r2SCAN gives Rh7Mg in Fm-3m an absorptive part of the interband relative permittivity at 0.5 eV of 209, an absorptive part of the interband relative permittivity at 0.75 eV of 91, an absorptive part of the interband relative permittivity at 1 eV of 63, an absorptive part of the interband relative permittivity at 1.25 eV of 53, an absorptive part of the interband relative permittivity at 1.5 eV of 39 and an absorptive part of the interband relative permittivity at 2 eV of 20.